[HSE06] La3YAu4Pb4 (#12): conventional cell volume = 643.4 Å³, number of atoms in the cell = 24
[PBEsol] AgBiF4 (#123): unit cell volume (6 atoms) = 90.15 Å³